DFT results

CsMn2Cl6 [Fd-3m] | PBE | formation energy: -1.28 eV per atom
Cd3GaSb3 [No. 4] | r2SCAN+rVV10 | formation energy: -0.04 eV per atom
RbTaSe3 [No. 36] | HSEsol | formation energy: -1.08 eV per atom
Ca3ZnO4 [No. 123] | r2SCAN+rVV10 | formation energy: -2.80 eV per atom
RbLuF4 [No. 127] | r2SCAN | formation energy: -3.86 eV per atom
Cs3Rh6Bi2As4 [No. 139] | r2SCAN | formation energy: -0.60 eV per atom
CeCu3Ru4O12 [No. 204] | r2SCAN+U | formation energy: -1.47 eV per atom
CsAuF3 [No. 140] | r2SCAN+rVV10 | formation energy: -1.92 eV per atom
MnCo4Cd [No. 216] | r2SCAN | formation energy: 0.06 eV per atom
BiB3O6 [No. 147], spin-paired calculation | r2SCAN | formation energy: -2.25 eV per atom
ZrHfC2 [P-6m2] | PBEsol | formation energy: -0.80 eV per atom
HfTa3Al2C2 [P3m1] | LDA | formation energy: -0.63 eV per atom